Computed values

Task: estimate the PET-OMAD-S (machine-learned potential) result for Al10NbTi (space group R-3).
Answer: unit cell volume (hexagonal axes, Z = 3) 571.0 Å³ and volume per atom 15.86 Å³

Q: What does DFT (PBEsol) give for Ni3VZr2 (space group R-3m)?
A: The cell volume V (hexagonal axes, Z = 3) is 254.9 Å³.